{"formula": "Sc4 Sn1 Te3", "sg": "Pm-3m, no. 221", "xc": "MACE-MPA-0 (machine-learned potential)", "volume of the unit cell (8 atoms) [Å³]": 204.2}
{"formula": "Ce1 Ni4 Zn8", "sg": "I4/mmm, no. 139", "xc": "DFT (r2SCAN)", "unit cell volume (26 atoms) [Å³]": 364.5}
{"formula": "Cd2AsBr", "sg": "P2/m", "xc": "r2SCAN+rVV10", "volume of the unit cell (8 atoms) [Å³]": 228.2}
{"formula": "Hf3ZrS6Se2", "sg": "C2/m", "xc": "rev-vdW-DF2", "cell volume V [Å³]": 548.4, "number of formula units Z": 2}